Simulation summary

According to r2SCAN, hexagonal Ba7Au3 (P63mc) has an electrons outside the atoms per formula unit of 0.13.

At the r2SCAN+rVV10 level, tetragonal SrNiC (P4/nmm) shows an electrons outside the atoms per formula unit of 0.14.

At the r2SCAN+rVV10 level, tetragonal Sr2Sb (I4/mmm) shows an electrons outside the atoms per formula unit of 0.31.